CsFeGaF6 (C2); r2SCAN+U; energy separation between the spin-up and spin-down valence-band maxima 1.93 eV